PET-OMat-S (machine-learned potential) predicts that SrNiCuAu in Pm, #6 (-0.5% isotropic strain within the (100) plane) has a total energy per atom referenced to zero strain of 0.343 meV per atom and an average of the two in-plane principal stresses (tension taken as positive) of -0.508 GPa.

r2SCAN with HSE06 band edges gives N on a lattice site in diamond (C) (growth conditions most conducive to defect formation) an energy of defect formation with the Fermi level at the gap centre of 3.98 eV.